{"formula": "CaCuMg14O16", "sg": "Pmmm", "xc": "r²SCAN+U", "convex hull distance ΔE_hull [meV/atom]": 44, "density ρ [g/cm3]": 3.77}
{"formula": "Y₆TaO₁₂", "sg": "No. 148", "xc": "DFT-r2SCAN", "second-order elastic constant C15 [GPa]": 3.3}
{"formula": "Sr₂GaGeN", "sg": "No. 11", "case": "carbon on the nitrogen site, optimal growth conditions for forming the defect", "xc": "r²SCAN with HSE06 band edges", "E_form at the VBM (q = +3) [eV]": 3.40, "E_form at the VBM (q = +2) [eV]": 2.97, "E_form at the VBM (q = +1) [eV]": 3.03, "E_form at the VBM (q = 0) [eV]": 2.45, "E_form at the VBM (q = -1) [eV]": 2.60}
{"formula": "SrCuAuGe₂", "sg": "No. 119", "xc": "DFT-r2SCAN", "lightness (L*)": 70, "a* coordinate in CIELAB color space": -4, "yellowness (b*)": -4, "CIELAB chroma C*": 6}